DFT results

## Ti4CoSn (space group P4/mcc, #124), indium substituting for tin (In_Sn), on 1 of 4 sublattice sites
DFT-HSE06 results
substitution energy: 0.50 eV

## FePd2Ni7 (space group P2/m), In substituting for Pd, 1 in 6
DFT-PBEsol results
substitution energy: -0.51 eV

## Pb4SnS4Se (space group C2, #5), aluminum substituting for tin (Al_Sn), on 1 of 5 sublattice sites
r2SCAN+rVV10 results
remark: doubtful: the cells may differ in a second way, such as a distortion that only some of them made, so their differences needn't come from the stated change
substitution energy: -0.61 eV

## Zr4NiC3 (space group P63/mmc, #194), chlorine substituting for carbon (Cl_C) (site 1 of 2), on 1 of 18 sublattice sites
DFT-r2SCAN results
substitution energy: 0.24 eV